Simulation summary

## orthorhombic B₄LiNb (#71)
DFT (PBE) results
magnetic moment per formula unit: 0.00 μB

## orthorhombic CoGa₂Mg (#62)
DFT (r2SCAN) results
magnetic moment per formula unit: 0.00 μB